Simulation summary

KNa2Au3AsP [R3m] by DFT-LDA (remark: doubtful: it includes the strain energy of another functional's geometry) => energy of mixing ΔE_mix (reference states: KNa2Au3As2 and KNa2Au3P2, both in space group R-3m) 0.426 meV/atom